Computed values

r²SCAN+U gives NaFe2V3O8 in P4_32_12, #96 a unit-cell volume (Z = 4) of 602.6 Å³.
DFT-PBEsol gives WIr in P4/mmm, #123 a unit-cell volume of 29.44 Å³ and a number of formula units Z of 1.
GFN1-xTB (tight binding) gives Ga3InN4 in Cm, #8 a unit-cell volume of 222.5 Å³ and a number of atoms in the cell of 16.
DFT-r2SCAN predicts that Y2Au3Ga5 in Cmc21 has a unit-cell volume of 758.8 Å³ and a number of formula units Z of 4.